Crystal, Space group, Method, "Volume of the unit cell (hexagonal axes, 21 atoms) [Å³]"
Cs2Sn2O3, R-3m, DFT-LDA, 505.5